DFT results

compound	space group	case	theory	remark	result
triclinic Ba$_5$Ti$_2$N$_6$	No. 2	at 300 K	r2SCAN	-	cubic forces at classical thermal displacements percent of harmonic 15; four phonon percent of heat carrying phonons scattering 15; tunnelling percent of conductivity 27
rhombohedral ErHCl	No. 166	electrons	HSE06	-	Seebeck coefficient at 600 K (doping 1e+18 per cm³) -30 μV/K; Seebeck coefficient at 600 K (doping 1e+19 per cm³) -31 μV/K; Seebeck coefficient at 600 K (doping 1e+20 per cm³) -33 μV/K; Seebeck coefficient at 600 K (doping 1e+21 per cm³) -38 μV/K
trigonal Zr$_2$CuZn$_6$	No. 164	-	r2SCAN	-	colour CIELAB (L*) 76; colour CIELAB (a*) 3; colour CIELAB (b*) 4; colour CIELAB (C*) 6
La2AuScTe5	Cmc21	Te vacancy, site 4a at 0 0.04 0.62, in the growth that favours it most	r²SCAN+rVV10 with HSE06 band edges	-	formation energy with Fermi level at valence band top (charge +2) 1.74 eV; formation energy with Fermi level at valence band top (charge +1) 1.38 eV; formation energy with Fermi level at valence band top (charge 0) 0.97 eV; formation energy with Fermi level at valence band top (charge -1) 1.76 eV
hexagonal Co$_3$N (tricobalt nitride)	No. 182	substitutional oxygen on the nitrogen site, 1 in 6	HSE06	doubtful: the cell isn't fully relaxed	density of states within about 0.4 eV of the Fermi level 0.193 states/eV per atom; spin polarisation near the Fermi level -52.66 %; net spin moment of the cell 35.24 μB; largest spin moment on one atom 2.177 μB
tetragonal LaNiGaN	No. 129	-	r2SCAN	-	states at the Fermi level 0.34 per eV per atom
tetragonal Sr$_2$Pd$_3$CuGe$_4$	No. 115	-	r2SCAN	-	quadrupole coupling size (Cu) 5.46 MHz; highest NQR line (Cu) 2.73 MHz
monoclinic CuInTeS	No. 9	at 300 K	r²SCAN+rVV10	-	frequency below which heat is carried in 100 nm grains (50%) 41 cm-1; frequency below which heat is carried in 100 nm grains (90%) 84 cm-1